crystal & symmetry & system & functional & remark & result \\
\hline
monoclinic Be22Al3Si24P47 & No. 3 & - & LAK & - & volumetric mass density 2.42 g/cm^3; decomposition energy ΔEd (compound minus competing phases) 56 meV/atom \\
Co0.71B0.24Mo0.05 glass & - & - & DFT (r2SCAN) & a learned potential made the glass & specific mass 8.38 g/cm^3 \\
orthorhombic TiGe2O6 & No. 60 & - & DFT (r2SCAN) & - & volumetric mass density 5.62 g/cm^3; decomposition energy ΔEd (compound minus competing phases) 30 meV/atom; atomization energy per atom 5.57 eV per atom \\
orthorhombic Fe2Al2Sb2O9 & No. 55 & - & r2SCAN+U & - & volumetric mass density 4.79 g/cm^3; decomposition energy ΔEd (compound minus competing phases) 40 meV/atom \\
triclinic Ti7TeO16 & No. 1 & - & DFT (r2SCAN) & - & volumetric mass density 4.20 g/cm^3; atomization energy per atom 6.34 eV per atom \\
Ag2Be2SnS5 & P21 & - & r2SCAN+rVV10 & - & volumetric mass density 4.40 g/cm^3; decomposition energy ΔEd (compound minus competing phases) 49 meV/atom; atomization energy per atom 3.94 eV per atom \\
cubic SrMnIn3 & No. 221 & -1% uniaxial deformation along [001] & DFT (r2SCAN) & - & volumetric mass density 5.975 g/cm^3; avg. NN distance rNN 2.775 Å; minimum distance from Sr to its nearest neighbors 3.625 Å; longest Sr bond length in the first coordination shell 3.643 Å; average Poisson strain 0.011 % \\
amorphous In86Zn14 oxide & - & - & r2SCAN+rVV10 & a learned potential made the glass & specific mass 6.79 g/cm^3 \\